First-principles data

## V3Cr2Mn (space group P4/mmm)
r2SCAN results
volume: 12.7 Å³/atom

## Sr2Ir2Ge (space group C2/c)
r2SCAN results
interband ε2 (0.5 eV): 25
interband ε2 (0.75 eV): 22
interband ε2 (1 eV): 22
interband ε2 (1.25 eV): 18
interband ε2 (1.5 eV): 17
interband ε2 (2 eV): 15